Calculated properties

K2C2O4 [Pbam] by an NMR calculation (GIPAW in r²SCAN-L) => span Ω of the ¹³C magnetic shielding tensor 125.8 ppm